amorphous As38Ge29Se33 by r2SCAN+rVV10 (remark: a learned potential made the glass) => harmonic lattice specific heat C_V at 100 K 0.220 kJ/(kg K), harmonic lattice specific heat C_V at 150 K 0.269 kJ/(kg K), harmonic lattice specific heat C_V at 200 K 0.292 kJ/(kg K), harmonic lattice specific heat C_V at 250 K 0.305 kJ/(kg K), harmonic lattice specific heat C_V at 300 K 0.312 kJ/(kg K), harmonic lattice specific heat C_V at 400 K 0.320 kJ/(kg K)
a-Co75B20Ti5 by r2SCAN (remark: a learned potential made the glass) => harmonic lattice specific heat C_V at 100 K 0.230 kJ/(kg K), harmonic lattice specific heat C_V at 150 K 0.325 kJ/(kg K), harmonic lattice specific heat C_V at 200 K 0.382 kJ/(kg K), harmonic lattice specific heat C_V at 250 K 0.418 kJ/(kg K), harmonic lattice specific heat C_V at 300 K 0.442 kJ/(kg K), harmonic lattice specific heat C_V at 400 K 0.469 kJ/(kg K)
melt-quenched amorphous Te43As30S16Ge11 by r2SCAN+rVV10 (remark: a learned potential made the glass) => harmonic lattice specific heat C_V at 100 K 0.196 kJ/(kg K), harmonic lattice specific heat C_V at 150 K 0.230 kJ/(kg K), harmonic lattice specific heat C_V at 200 K 0.247 kJ/(kg K), harmonic lattice specific heat C_V at 250 K 0.256 kJ/(kg K), harmonic lattice specific heat C_V at 300 K 0.262 kJ/(kg K), harmonic lattice specific heat C_V at 400 K 0.267 kJ/(kg K)
a-Ta48Ti31Ni21 by r2SCAN (remark: a learned potential made the glass) => harmonic lattice specific heat C_V at 100 K 0.146 kJ/(kg K), harmonic lattice specific heat C_V at 150 K 0.179 kJ/(kg K), harmonic lattice specific heat C_V at 200 K 0.195 kJ/(kg K), harmonic lattice specific heat C_V at 250 K 0.203 kJ/(kg K), harmonic lattice specific heat C_V at 300 K 0.207 kJ/(kg K), harmonic lattice specific heat C_V at 400 K 0.212 kJ/(kg K)
amorphous In35Mg29Sn23Hf13 oxide by r2SCAN+rVV10 (remark: a learned potential made the glass) => harmonic lattice specific heat C_V at 500 K 0.465 kJ/(kg K), harmonic lattice specific heat C_V at 600 K 0.480 kJ/(kg K)
melt-quenched amorphous Si0.4Al0.31Hf0.29O0.94N0.6 by r2SCAN+rVV10 (remark: a learned potential made the glass) => harmonic lattice specific heat C_V at 100 K 0.144 kJ/(kg K), harmonic lattice specific heat C_V at 150 K 0.234 kJ/(kg K), harmonic lattice specific heat C_V at 200 K 0.312 kJ/(kg K), harmonic lattice specific heat C_V at 250 K 0.377 kJ/(kg K), harmonic lattice specific heat C_V at 300 K 0.429 kJ/(kg K), harmonic lattice specific heat C_V at 400 K 0.504 kJ/(kg K)
melt-quenched amorphous SiO2-Al2O3-Li2O (molar ratio 76.5:16:7.4) by r2SCAN+rVV10 (remark: a learned potential made the glass) => harmonic lattice specific heat C_V at 100 K 0.272 kJ/(kg K), harmonic lattice specific heat C_V at 150 K 0.436 kJ/(kg K), harmonic lattice specific heat C_V at 200 K 0.575 kJ/(kg K), harmonic lattice specific heat C_V at 250 K 0.691 kJ/(kg K), harmonic lattice specific heat C_V at 300 K 0.786 kJ/(kg K), harmonic lattice specific heat C_V at 400 K 0.929 kJ/(kg K)
melt-quenched amorphous Se72Sb28 by r2SCAN+rVV10 (remark: a learned potential made the glass) => harmonic lattice specific heat C_V at 100 K 0.209 kJ/(kg K), harmonic lattice specific heat C_V at 150 K 0.239 kJ/(kg K), harmonic lattice specific heat C_V at 200 K 0.253 kJ/(kg K), harmonic lattice specific heat C_V at 250 K 0.260 kJ/(kg K), harmonic lattice specific heat C_V at 300 K 0.264 kJ/(kg K), harmonic lattice specific heat C_V at 400 K 0.268 kJ/(kg K)